Simulation summary

Crystal, Space group, Method, Result
Ga5AlN3As3, P3m1, PBEsol, volume of the conventional unit cell (Z = 1) 197.2 Å³; volume per atom 16.44 Å³
PdK2F3Cl, Amm2, PET-MAD-S 1.6 (machine-learned potential), unit cell volume 276.2 Å³; number of formula units Z 2; volume per atom 19.73 Å³